Simulation summary

crystal	space group	functional	result
GaAgAsCl	#24	PBE	volume of the unit cell (16 atoms) 421.4 Å³; volume per atom 26.34 Å³
Ta2Sc4O11	#2	PBEsol	cell volume V (34 atoms) 374.9 Å³
SrNa4SI4	#59	r2SCAN	cell volume (Z = 2) 644.4 Å³; volume per atom 32.22 Å³
Nb2ZrBaO8	#164	r2SCAN+D3(BJ)-ATM	unit-cell volume (Z = 1) 216.6 Å³
Ru9MoTi2	#164	mBEEF	cell volume (Z = 1) 165.3 Å³
Ta4B3P	#166	r2SCAN	volume of the conventional unit cell (hexagonal axes, Z = 3) 314.0 Å³
zinc-blende SnC	F-43m	r2SCAN+rVV10	volume of the unit cell 127.7 Å³; number of formula units Z 4; volume per atom 15.96 Å³
LiInO	#123	MACE-MPA-0 (machine-learned potential)	volume of the conventional unit cell (3 atoms) 40.77 Å³; volume per atom 13.59 Å³
PbBiO2F	P21/m	SevenNet-0 (machine-learned potential)	unit-cell volume (10 atoms) 190.4 Å³; volume per atom 19.04 Å³
Sn2Ti5ZrO	#8	PBEsol	unit cell volume 293.9 Å³; number of formula units Z 2
α′-InAg3	-	PBEsol	conventional cell volume 70.85 Å³; number of formula units Z 1; volume per atom 17.71 Å³
AlIn2NP2	#156	HSE06	conventional cell volume (6 atoms) 120.9 Å³